DFT results

[r2SCAN] cubic La₂₁Mn₈Sn₇C₁₂ [Fm3̄m, cubic]: net moment = 0.0 μB per atom
[AM05] monoclinic RuIr₃Co₄ [C2/m, monoclinic], spins 120° spiral: net moment = 0.0 μB per atom
[r2SCAN] Ba7Au2N2 [C2/m]: net moment = 0.0 μB per atom
[r2SCAN] tetragonal HfMn₂Pt₅ [I4/mmm, tetragonal]: net moment = 0.0 μB per atom